Q: What does DFT-r2SCAN give for the trigonal Al₂Co₂Ge(101̄0) surface in P3̄m1 (NSP calculation)?
A: The work function Φ is 4.68 eV.